At the r2SCAN+rVV10 level, C32H24N2O2 [C2] shows a magnitude of CQ(N) of 3.52 MHz and a highest NQR transition frequency for N of 2.71 MHz. At the r2SCAN meta-GGA level, ScFe2Ga [Pmma] shows a magnitude of CQ(Ga) of 25.1 MHz and a highest NQR transition frequency for Ga of 12.6 MHz. According to r2SCAN+U, Fe₃NiLi₃O₈ [R3̄m] has a magnitude of CQ(Ni) of 5.86 MHz, a highest NQR transition frequency for Ni of 2.93 MHz, a Fe-site Vzz of 4.17 ×10²¹ V/m² and a Fe quadrupolar asymmetry parameter ηQ of 0.02. According to r2SCAN meta-GGA, Co₂LaSbN [Cmcm] has a magnitude of CQ(Co) of 19.3 MHz, a highest NQR transition frequency for Co of 4.07 MHz, a Sb-site Vzz of -2.36 ×10²¹ V/m², a Sb quadrupolar asymmetry parameter ηQ of 0.69, a magnitude of CQ(Sb) of 31.0 MHz and a highest NQR transition frequency for Sb of 8.64 MHz.